{"formula": "MgMn2SnO6", "sg": "R3", "xc": "HSE06, on the structure from r2SCAN, of the electrons alone, at long wavelengths", "refractive index anisotropy (Δn)": 0.083, "n": 2.669}